Compound & Symmetry & Method & Remark & Highest phonon wavenumber at q = 0 (without LO–TO splitting) [cm^-1] \\
\hline
trigonal TiWN & No. 156 & MACE-MPA-0 (machine-learned potential) & without LO-TO splitting & 370 \\
hcp cadmium & - & PBEsol & without LO-TO splitting & 118 \\
monoclinic sodium metavanadate & No. 11 & r2SCAN & without LO-TO splitting & 988 \\
Pb3(CN2)S2 & Cmc21 & r2SCAN+rVV10 & without LO-TO splitting & 2015 \\